DFT results

- Ta2Ni3Ge (tantalum nickel germanide) in No. 194: r²SCAN avg. spin mag. moment per Ta (own + induced) 0.67 μ_B, avg. spin mag. moment per Ni (own + induced) 0.55 μ_B
- γ-tantalum oxynitride: r²SCAN elastic shear modulus 80.3 GPa, Young modulus 217 GPa, Poisson ratio 0.35, ρ_calc 8.68 g cm⁻³, bulk modulus 239 GPa, universal elastic anisotropy (A_U) 0.99
- film of Ag2F(10-10) on CaZrO3(010): r²SCAN+rVV10 (remark: this method failed a lab check: work of separation) work of separation W_sep 1.71 J/m²
- Ba20Ru11IrO48 (barium ruthenium iridium oxide) in No. 6: r²SCAN energy above hull (E_hull) 0.0 meV/atom, cohesive energy (E_coh) 5.38 eV/atom, ρ_calc 6.30 g cm⁻³, DFT+SOC formation energy -2.216 eV/atom
- Mo2O4(P2O7) in No. 62, N on the O site, site 4c at 0.41 0.25 0.86: HSE06 (0/-) defect level above the top of the valence band 2.14 eV, (0/-) defect level below the bottom of the conduction band 2.08 eV
- TaFe2Al in P4/mmm, Pb substituting for Al, 1 in 8: r²SCAN substitutional energy 3.6 eV
- Cu2Mg7O9 in P-1: r²SCAN C45 13.6 GPa, C46 -8.3 GPa, C56 18.3 GPa
- amorphous 78.6In2O3–21.4MgO (mol%): r²SCAN with HSE06's shift (remark: a learned potential made the glass) index of refraction (n) for 633 nm light 2.117
- SeS2 (selenium disulfide) in No. 5: r²SCAN and r²SCAN+rVV10 (remark: signs depend on the cell's orientation) Pockels coefficient r22 14.8 pm/V, Pockels coefficient r12 -8.13 pm/V, Pockels coefficient r61 -7.26 pm/V, Pockels coefficient r43 1.95 pm/V, Pockels coefficient r63 1.21 pm/V, Pockels coefficient r32 1.14 pm/V
- LaScGaAl in F-43m: r²SCAN density of states at the Fermi level 0.41 per eV per atom
- Zr4ZnP in P4/mcc: r²SCAN reflectivity at 450 nm 52 %, reflectivity at 550 nm 56 %, reflectivity at 633 nm 59 %, reflectivity at 650 nm 59 %
- Ni7SnP2 (nickel tin phosphide) in No. 139: r²SCAN 3p orbital population per P atom (occupied states) 3.9, phosphorus 3p band centre (filled states only, Fermi level at zero) -5.81 eV
- La6CrSn2S14 (lanthanum chromium tin sulfide) in No. 1: HSE06 computed energy band gap 2.1 eV
- SrMgAsF in P4/nmm: r²SCAN 4s orbital population per As atom (occupied states) 1.8, As 4s-band center vs. VBM (occupied states) -9.70 eV, 4p orbital population per As atom (occupied states) 5.0, As 4p-band center vs. VBM (occupied states) -1.48 eV, 2p orbital population per F atom (occupied states) 5.8, F 2p-band center vs. VBM (occupied states) -5.58 eV
- Sr9Cu2Zn4O14 (strontium copper zinc oxide) in No. 12, Li on the Sr site, site 4i at 0.19 0 0.07: r²SCAN with HSE06 band edges (remark: further charges may be stable) emission FWHM at 300 K for electron capture in charge state 0 0.55 eV
- FePd2Be3 in P4/mmm: r²SCAN ρ_calc 7.68 g cm⁻³, energy relative to competing phases 68 meV/atom, cohesive energy (E_coh) 4.42 eV/atom, total density of states (TDOS) at E_F 0.32 per eV per atom
- Ta4InGa in C2/m, -1% biaxial strain in the (001) plane: CHGNet 0.3.0 (machine-learned potential) volume per atom 18 Å³ per atom
- Pb4O(BO3)(PO4) in No. 14, interstitial H, in the growth that favours it most: r²SCAN with HSE06 band edges defect formation energy of the +1 charge state for E_F at the valence band edge -1.35 eV, defect formation energy of the -1 charge state for E_F at the valence band edge 3.75 eV
- Ba2GaNbO6 (barium gallium niobium oxide) in No. 225, Nb vacancy: HSE06 (0/-) defect level above the top of the valence band 1.78 eV, (0/-) defect level below the bottom of the conduction band 3.03 eV, (-/2-) defect level above the top of the valence band 1.83 eV, (-/2-) defect level below the bottom of the conduction band 2.98 eV, (2-/5-) defect level above the top of the valence band 1.91 eV, (2-/5-) defect level below the bottom of the conduction band 2.90 eV
- Nd(IO3)3 in P21/c, interstitial H: r²SCAN with HSE06 band edges (remark: further charges may be stable; 4f levels left out) (+/-) defect level above the top of the valence band 3.29 eV, (+/-) defect level below the bottom of the conduction band 1.61 eV
- Na2CdGe2S6 in No. 9: r²SCAN hole Fröhlich parameter α_h 2.73, E_bind of the hole polaron 85 meV, h⁺ polaron eff. mass 2.4 m0, mean longitudinal optical phonon energy 30 meV
- Mo4ZnAlC2 in P-6m2: r²SCAN 2p orbital population per C atom (occupied states) 3.1, carbon 2p band centre (filled states only, Fermi level at zero) -5.71 eV
- YMnO3 in P63cm, at 300 K: r²SCAN+U κ_L along a in a single 100 nm grain 4.8 W/(m·K), single-grain lattice thermal conductivity κ_l (b axis, 100 nm grain) 4.8 W/(m·K), lattice contribution to the thermal conductivity along c within one grain of size 100 nm 6.8 W/(m·K)
- Pa-Tc-In compound PaTcIn in No. 12: r²SCAN volume per atom 22 Å³ per atom